First-principles data

When Al3ScO6 [Pna21, #33] is calculated with PBE0, the cell volume (40 atoms) is 391.6 Å³ and the volume per atom is 9.790 Å³.

We ran r²SCAN on Mo3VO8 [P1, #1] and found that its cell volume (Z = 1) is 129.5 Å³.

When Ga2Au5Sr [Immm, #71] is calculated with r²SCAN, the cell volume is 326.2 Å³, the number of formula units Z is 2 and the volume per atom is 20.39 Å³.

When MgAl [R-3m] is calculated with GGA-PBE, the cell volume (hexagonal axes, Z = 3) is 116.9 Å³.

When BeRbAs [P63/mmc, #194] is calculated with r²SCAN+D4, the cell volume is 145.6 Å³, the number of formula units Z is 2 and the volume per atom is 24.27 Å³.

When FeCuOF3 [C2/m, #12] is calculated with r²SCAN+U, the cell volume is 268.6 Å³ and the number of atoms in the cell is 24.

We ran PET-OMat-S (machine-learned potential) on ZnAg [Fd-3m, #227] and found that its cell volume is 262.5 Å³ and its number of atoms in the cell is 16.

We ran r²SCAN+rVV10 on K2Ge3O7 [Cmc21, #36] and found that its cell volume (Z = 4) is 828.0 Å³.